{"compound": "CaHfMoO6", "space_group": "F-43m", "method": "PET-MAD-S 1.6 (machine-learned potential)", "volume of the conventional unit cell (Z = 4) [Å³]": 491.2}